DFT results

formula  space group  theory  result
tetragonal Co1 Ga2 Ru1  #123  PET-OMAD-S (machine-learned potential)  conventional cell volume (4 atoms) 49.83 Å³; volume per atom 12.46 Å³
monoclinic Y₂Ti₂O₇ (yttrium dititanate)  #12  GGA-PBEsol  conventional cell volume 319.9 Å³; number of atoms in the cell 22; volume per atom 14.54 Å³